ZrCuSiP in P4/nmm
functional: r2SCAN
modulus of rigidity: 97 GPa
elastic modulus (E): 237 GPa

GaNbZn2 in P4/mmm, No. 123, -0.75% [100] uniaxial strain
functional: PBEsol
V/N: 15 Å³ per atom